Computed values

Crystal & Space group & Method & N(E) within ~0.4 eV of E$_{F}$ [states/eV per atom] \\
\hline
ordered Hf$_{0.25}$Zr$_{0.75}$P & P$\bar{3}$m1 & vdW-DF & 0.315 \\